First-principles data

At the SevenNet-0 (machine-learned potential) level, O2SeSrTi in No. 25 shows a volume of the conventional unit cell (Z = 1) of 91.20 Å³.
According to DFT-LDA, A15 Nb3Te has a unit cell volume (Z = 2) of 138.8 Å³.
According to hybrid DFT (HSE06), CsH2I4Rb in No. 97 has a cell volume V (16 atoms) of 671.0 Å³.
At the PET-MAD-S 1.6 (machine-learned potential) level, In3P2Sb in No. 44 shows a unit-cell volume (12 atoms) of 341.5 Å³ and a volume per atom of 28.46 Å³.